DFT results

According to DFT (r2SCAN), CuAu₄Si (P1̄) has a formation energy per atom of 0.00 eV per atom.
At the DFT (r2SCAN) level, YPdIn5 (P4/mmm) shows an average Y Bader charge of 1.48 e, an average Pd Bader charge of -0.87 e and an average In Bader charge of -0.12 e.
At the r²SCAN+rVV10 level, BiSnF₅ (P2₁/c) shows a density of 6.69 g/cm^3, an energy relative to competing phases of 17 meV/atom and an E_coh of 4.05 eV per atom.
At the r²SCAN+D3(BJ) level, Cs₃AuSeS (R3c) shows a mean atomic volume of 41.6 Å3/atom.
At the SOGGA level, TiMoAs2 (Pmc21) (-2% uniaxial strain along [001]) shows a mean atomic volume of 15.9 Å3/atom.
At the DFT (r2SCAN) level, LaIr₄In (F4̄3m) shows a colour parameter L* of 86, a color coordinate a* of -2, a b* of 9 and a chroma C* of 9.
At the HSE06 + SOC level, n-type carriers in CuSnIrS₄ (Imma) shows a maximum PF/τ at 300 K of 2.8 ×10¹⁰ W/(m K² s), a maximum PF/τ at 600 K of 10 ×10¹⁰ W/(m K² s) and a maximum PF/τ at 900 K of 25 ×10¹⁰ W/(m K² s).
At the r²SCAN+rVV10 level, Ba2ZnSi2S7 (C2/c) shows a convex hull distance ΔE_hull of 12 meV/atom, an E_coh of 4.58 eV per atom and a density of 3.42 g/cm^3.
At the DFT (r2SCAN) level, Ca2HfTiO6 (P21/c) shows a C11 of 298 GPa, a C12 of 131 GPa, a C13 of 100 GPa, a C22 of 324 GPa, a C23 of 102 GPa and a C33 of 331 GPa.
According to r²SCAN+rVV10, cubic GeTe (100) covered by ZnFe₂O₄ (100) has a W_sep of 1.47 J/m2, a shortest distance across the interface of 1.85 Å and an interface dipole Δ of 1.45 eV.
At the DFT (r2SCAN) level, Y2IrInC (P4/mmm) shows a K0 of 112 GPa.
According to DD-RSH-CAM, O on P's site in YP5 (P21/m) (site 4f at 0.29 0.53 0.4) has a transition level ε(+1/0) measured from the VBM of 0.60 eV and a transition level ε(+1/0) measured down from the CBM of 0.04 eV.
According to DFT (r2SCAN), TiVB₃ (Cmcm) has a Ti 3d projected DOS at the Fermi level (states/eV per Ti atom) of 0.22, a V 3d projected DOS at the Fermi level (states/eV per V atom) of 0.43 and a B 2p projected DOS at the Fermi level (states/eV per B atom) of 0.031.
According to SevenNet-0 (machine-learned potential), NiGe2 (I4/mmm) has a mean atomic volume of 15.4 Å3/atom.
According to hybrid DFT (HSE06), KCuVCl₆ (C2) has a largest magnitude of the magnetisation integrated over one V-centred atomic sphere of 1.72 Bohr magnetons and a largest magnitude of the magnetisation integrated over one Cu-centred atomic sphere of 0.67 Bohr magnetons.
At the hybrid DFT (HSE06) level, a neutral O vacancy (site 1 of 4) in Co2P2O7 (P21/c) (44-atom cell) (remark: not the ground state) shows a computed largest eigenvalue gap in the neighborhood of the Fermi level of 4.410 eV, a computed occupied-unoccupied gap of 4.410 eV, a total magnetic moment per cell of 24 Bohr magnetons and a maximum local spin moment of 2.733 Bohr magnetons.
At the r²SCAN+rVV10 level, a bilayer with YOI on top of PbI₂ shows a binding energy per unit area of 9.02 meV/Å^2, an interlayer distance d of 3.83 Å and an interface dipole Δ of -0.0121 eV.
At the DFT (r2SCAN) level, CaMnNb₂N₄ (Cmcm) shows a formation energy per atom of -1.13 eV per atom.
According to DFT (r2SCAN), Zr₃Mn₂Al (P4/mmm) has a formation energy per atom of -0.17 eV per atom.
According to r²SCAN + SOC, electrons in C6H8AgIN2 (P-1) has a thermoelectric power (TEP) at 600 K with doping of 1e+18 per cubic centimetre of -694 μV/K, a thermoelectric power (TEP) at 600 K with doping of 1e+19 per cubic centimetre of -496 μV/K, a thermoelectric power (TEP) at 600 K with doping of 1e+20 per cubic centimetre of -298 μV/K and a thermoelectric power (TEP) at 600 K with doping of 1e+21 per cubic centimetre of -107 μV/K.
At the DFT (r2SCAN) level, Rb2Cr2O7 (P21/c) shows an effective mass of holes in the b direction of 21 m_0.
At the r²SCAN shifted to the HSE06 gap + SOC level, La₃BiO₄Se₃ (Amm2) shows a long-wavelength limit of the optical refractive index n∞ of 2.74, a high-frequency dielectric constant of 7.52, a n(589 nm) of 3.28, an optical anisotropy Δn in the long-wavelength limit of 0.857, a 589 nm birefringence of 1.752 and a photon energy at which the direct absorption coefficient reaches 1 μm⁻¹ of 2.27 eV.
According to RPBE, the (2 1 1) surface plane of B2 FeCo has a surface energy σ of 2.30 J/m2.
At the r²SCAN+rVV10 level, C₁₅H₁₄N₂O₆ (P1̄) shows an effective electron mass in the a direction of 2.3 m_0.
At the r²SCAN+U level, the (110) surface of Sr2MnO4 (I4/mmm) (ending in half a plane of O over Sr2MnO2) shows an occupied surface-state energy relative to the VBM of 0.43 eV and an isotropic surface stress f (tensile positive) of 0.5 N/m.
At the r²SCAN shifted to the HSE06 gap level, FrClF₄ (Immm) shows a photon energy at which the direct absorption coefficient reaches 1 μm⁻¹ of 5.84 eV, a computed optical absorption onset relative to Eg of 0.31 eV, a photon energy at which the direct absorption coefficient reaches 10 μm⁻¹ of 6.45 eV, a direct absorption coefficient at 589 nm of 0.00 per μm and an ideal solar cell efficiency for a 0.5 μm thick absorber with direct absorption only of 0.0 %.
At the DFT (r2SCAN) level, Mn₃P₄ (C2/m) shows a shear elastic modulus of 93.6 GPa, a tensile modulus of 210 GPa, a transverse contraction ratio of 0.12, a density of 5.03 g/cm^3, a bulk modulus of 88.5 GPa and a universal anisotropy index (5G_V/GR + KV/KR − 6) of 0.82.
At the hybrid DFT (HSE06) level, La₃PSe₂ (C2/m) shows a computed bandgap energy of 0.00 eV.
At the DFT (r2SCAN) level, Hf₂ON₂ (I4/mmm) shows a frequency of the highest phonon mode of 952 cm⁻¹, a highest LO phonon frequency at Γ of 952 cm⁻¹, a first moment of the normalized phonon density of states of 368 cm⁻¹, a TD derived from the average phonon frequency of 706 K, a widest phononic band gap of 36 cm⁻¹ and a ZPE of 68.5 meV/atom.
According to hybrid DFT (HSE06), the (001) surface of PrAl3(BO3)4 (C2/c) (ending in O over O and B, from the bulk band edges) (remark: 4f levels left out) has a surface ionisation energy of 8.24 eV.
At the hybrid DFT (HSE06) level, Ca2(BO3)Cl (P21/c) shows a computed minimum vertical gap between the valence and conduction bands of 6.47 eV.
According to DFT (PBEsol), strontium aluminum niobate (P4/mmm) has a lowest q = 0 optical phonon frequency ν_opt (minus sign if imaginary) of -48.50 cm⁻¹.